Computed values

r²SCAN run on CaMnOSe (space group #36) finished: maximum phonon frequency = 569 1/cm, maximum longitudinal phonon frequency at the Gamma point = 569 1/cm, ⟨ω_ph⟩ = 222 1/cm, Debye temperature from the mean lattice vibrational frequency = 426 K, largest phonon band gap = 51 1/cm, zero-point vibrational energy = 41.3 meV atom⁻¹
r²SCAN run on NdSbO4 (space group P21/c) finished: maximum phonon frequency = 777 1/cm, maximum longitudinal phonon frequency at the Gamma point = 777 1/cm, ⟨ω_ph⟩ = 357 1/cm, Debye temperature from the mean lattice vibrational frequency = 685 K, largest phonon band gap = 0 1/cm, zero-point vibrational energy = 66.4 meV atom⁻¹
r²SCAN run on cubic KY₃F₁₀ finished: maximum phonon frequency = 556 1/cm, maximum longitudinal phonon frequency at the Gamma point = 556 1/cm, ⟨ω_ph⟩ = 252 1/cm, Debye temperature from the mean lattice vibrational frequency = 484 K, largest phonon band gap = 60 1/cm, zero-point vibrational energy = 46.9 meV atom⁻¹